Calculated properties

La6GeP2Se3 (space group C2/m) by r2SCAN+rVV10 -> σ_abs/V for a small spherical nanoparticle in water at λ = 400–700 nm 11 μm²/μm³, σ_abs/V for a small spherical nanoparticle in water at λ = 700–1350 nm 13 μm²/μm³
Cu₃LaZn₂ (space group P6/mmm) by DFT-r2SCAN -> σ_abs/V for a small spherical nanoparticle in water at λ = 400–700 nm 25 μm²/μm³, σ_abs/V for a small spherical nanoparticle in water at λ = 700–1350 nm 3.0 μm²/μm³